DFT results

Q: What does r2SCAN+rVV10 give for orthorhombic RbAgHgTe2 [#62]?
A: The magnetic moment is 0.00 μB/formula unit.

Task: estimate the r2SCAN result for rhombohedral Na4Pu3AsS8 [#166].
Answer: magnetic moment 15.00 μB per formula unit

Task: estimate the r2SCAN result for monoclinic Cs2Ti5O11 [#12].
Answer: net magnetic moment 0.00 μB per formula unit

Q: What does r2SCAN+U give for tetragonal USiO4 [#141]?
A: The total magnetic moment is 0.00 μB/formula unit.

Q: What does revTPSS give for Ni2OSBr2 [Pmm2] (remark: another spin order may be lower)?
A: The magnetic moment is 0.51 μB per formula unit.

Q: What does r2SCAN give for triclinic CuAl3SiAs4Se [#1]?
A: The magnetic moment is 0.00 μB per formula unit.

Q: What does LDA give for tetragonal Fe2As [#129] (remark: other calculations of this phase find no net moment)?
A: The magnetic moment is 3.62 μB per formula unit.

Task: estimate the PBEsol result for tetragonal Y5CoLi4 [#123] (remark: another spin order may be lower).
Answer: magnetic moment per formula unit 0.74 μB

Q: What does PBEsol give for tetragonal Ni2MnFe [#123]?
A: The net moment per formula unit is 5.15 μB.

Q: What does r2SCAN give for ThTi2N4 [P212121]?
A: The magnetic moment is 0.00 μB/formula unit.

Task: estimate the r2SCAN result for PdAu3Be4 [Im-3m].
Answer: total magnetic moment 0.00 μB/formula unit

Task: estimate the r2SCAN+D4 result for NSO3F3 [R3].
Answer: total spin moment 0.00 μB per formula unit

Task: estimate the r2SCAN result for rhombohedral Li3Ti3V5Co8Ge8 [#160].
Answer: magnetic moment per formula unit 0.00 μB

Q: What does PBE+U give for orthorhombic Gd5Ir2Zn4 [#55] (remark: another spin order may be lower)?
A: The net moment m per formula unit is 36.5 Bohr magnetons.

Task: estimate the r2SCAN result for Zr2InC MAX phase [#194].
Answer: magnetic moment per formula unit 0.00 μB

Q: What does PBE+U give for Cr8AgO13 [R-3] (remark: another spin order may be lower)?
A: The total spin moment per formula unit is 22.99 μB.

Q: What does r2SCAN give for trigonal Ti3Pt2Zn [#164]?
A: The total spin moment is 0.00 μB/formula unit.

Task: estimate the r2SCAN+U result for Cr2VO7 [P-1] (remark: the magnetic order is undecided).
Answer: total spin moment 0.00 μB per formula unit

Task: estimate the r2SCAN result for rhombohedral TlBO3 [#167].
Answer: magnetic moment per formula unit 0.00 μB

Task: estimate the HSE06 result for orthorhombic MgTeO4 [#65].
Answer: magnetic moment 0.00 μB/formula unit

Task: estimate the PBEsol+SOC result for cubic FeTaF6 [#225] (remark: another spin order may be lower).
Answer: net moment 3.02 μB/formula unit

Q: What does r2SCAN+rVV10 give for tetragonal BiIn4Te3 [#139]?
A: The net moment per formula unit is 0.00 μB.

Q: What does r2SCAN give for cubic Mn3Sn [#223] (remark: not the ground state)?
A: The net magnetic moment is 11.33 μB/formula unit.

Q: What does r2SCAN+D4 give for monoclinic GaGe2Br7 [#12]?
A: The magnetic moment is 0.00 μB per formula unit.